Computed values

## CoNiSi (cobalt nickel silicide) (F-43m)
DFT-r2SCAN results
remark: doubtful
unit cell volume (Z = 4): 153.0 Å³
volume per atom: 12.75 Å³

## SrH2SeS (P3m1)
DFT (LDA) results
unit cell volume: 105.0 Å³
number of formula units Z: 1

## SrPbTi2O6 (strontium lead titanium oxide) (I4mm)
SevenNet-0 (machine-learned potential) results
unit cell volume (20 atoms): 259.0 Å³
volume per atom: 12.95 Å³

## yttrium oxytelluride (Y2O2Te) (I4/mmm)
DFT-HSE06 results
unit cell volume: 190.7 Å³
number of formula units Z: 2

## CdZnS2 (P3m1)
PBE+D3 results
cell volume (4 atoms): 89.18 Å³
volume per atom: 22.30 Å³

## AgAu5In4Sb4 (silver gold indium antimonide) (P-1)
DFT-r2SCAN results
unit cell volume (Z = 1): 338.0 Å³

## MgAs2 (magnesium arsenide) (I4122)
DFT-r2SCAN results
unit-cell volume (Z = 4): 290.5 Å³
volume per atom: 24.21 Å³

## MgZn2-type DyTc2
DFT-r2SCAN results
cell volume V: 218.3 Å³
number of formula units Z: 4

## Y2ZrGeSe6 (P21/c)
HSE06+D3 results
cell volume V: 914.8 Å³
number of atoms in the cell: 40

## Cd3HgZn2S6 (Cm)
DFT-PBE results
volume of the conventional unit cell (24 atoms): 579.7 Å³

## ZnMoO2 (zinc molybdenum oxide) (P42/mmc)
r2SCAN+U results
cell volume (8 atoms): 104.5 Å³

## ScGa2AlSb4 (scandium gallium aluminum antimonide) (C2/m)
DFT-PBEsol results
conventional cell volume: 379.7 Å³
number of formula units Z: 2

## Sb4SeTe5 (Cm)
PET-OMat-S+D3(BJ) (machine-learned potential) results
conventional cell volume: 609.2 Å³
number of formula units Z: 2
volume per atom: 30.46 Å³

## Bi2MgS4 (bismuth magnesium sulfide) (C2/m)
DFT-HSE06 results
unit cell volume: 372.1 Å³
number of formula units Z: 2

## orthorhombic yttrium trifluoride (Pnma)
HSE06+D3 results
unit cell volume (16 atoms): 189.0 Å³

## ZnBi2Se4 (zinc bismuth selenide) (R3m)
r2SCAN+D3(BJ) results
volume of the conventional unit cell (hexagonal axes, Z = 3): 609.7 Å³